First-principles data

crystal	space group	functional	unit cell volume (4 atoms) [Å³]	volume per atom [Å³]
Eu₂STe	No. 123	PET-OMat-S (machine-learned potential)	122.8	30.71